Computed values

At the HSE level, a rhombohedral AuRuF$_{6}$(11$\bar{2}$0) slab (space group R$\bar{3}$, no. 148) (F termination above F, F and AuRu, from the bulk band edges) shows a surface electron affinity of 7.6 eV.
At the HSE level, the (101) surface of chalcopyrite GaAlAs2 (space group I-42d) (ending in half a plane of As over Ga, As and Al, from the bulk band edges) shows a surface electron affinity of 3.2 eV.
At the HISS+SOC level, a neutral Ti-site vacancy in a sheet of SnTiHfS6 (periodic cell with 36 atoms) shows an electron affinity of 5.4 eV.
According to r2SCAN+rVV10, an orthorhombic RbGd$_{2}$CuSe$_{4}$(011) slab (space group Cmcm, no. 63) (Se termination above Rb and Gd, from the bulk band edges) has a surface electron affinity of 2.9 eV.
At the r²SCAN level, the (22$\bar{1}$) surface of lithiowodginite (LiTa$_{3}$O$_{8}$) (O termination above O, 2 O, O, O and LiTa$_{3}$, from the bulk band edges) shows a surface electron affinity of 4.1 eV.
At the HSE level, a monoclinic C$_{10}$H$_{12}$Br$_{4}$N$_{2}$Pb(110) slab (space group C2/m, no. 12) (PbBr$_{2}$ termination above 2 H, from the bulk band edges) shows a surface electron affinity of 4.9 eV.
According to GGA-PBEsol, the (110) surface of Cs4TlCl5 (space group I4) (22.7 Å film) has a surface electron affinity of 0.8 eV.
According to HSE, the (100) surface of InVF4 (space group C2/c) (ending in half a plane of In over F, from the bulk band edges) has a surface electron affinity of 3.0 eV.
At the r²SCAN level, a monoclinic MgGa$_{2}$V$_{3}$O$_{8}$(100) slab (space group C2/m, no. 12) (Ga termination above V$_{2}$O$_{4}$, from the bulk band edges) shows a surface electron affinity of 3.6 eV.
At the r²SCAN level, a trigonal CdZn$_{2}$Se$_{2}$Te(11$\bar{2}$0) slab (space group P3m1, no. 156) (4.2 Å slab) shows a surface electron affinity of 3.3 eV.
According to HSE, the (010) surface of InGa2Sb3 (space group Cc) (ending in InGaSb over Sb, from the bulk band edges) has a surface electron affinity of 4.1 eV.
At the r²SCAN level, the (001) surface of monoclinic titanium(IV) carbonate (Ti(CO$_{3}$)$_{2}$) (space group P2$_{1}$/c, no. 14) (a half-occupied layer of O termination above Ti, from the bulk band edges) shows a surface electron affinity of 6.7 eV.
At the HSE level, a triclinic V$_{4}$OF$_{11}$(010) slab (space group P1, no. 1) (2 F termination above V$_{2}$OF, from the bulk band edges) shows a surface electron affinity of 5.9 eV.
At the r²SCAN level, the (010) surface of orthorhombic silver thioaluminate (AgAlS$_{2}$) (space group Pna2$_{1}$, no. 33) (3.9 Å slab) shows a surface electron affinity of 3.2 eV.
At the r²SCAN level, an orthorhombic KPrF$_{4}$(100) slab (space group Pnma, no. 62) (a half-occupied layer of F termination above 2 F and F, from the bulk band edges) (remark: 4f levels left out) shows a surface electron affinity of 0.3 eV.
According to r2SCAN+rVV10, the (001) surface of Mg2CdZn2Te5 (space group I-4m2) (ending in half a plane of Zn over Te and Cd, from the bulk band edges) has a surface electron affinity of 3.6 eV.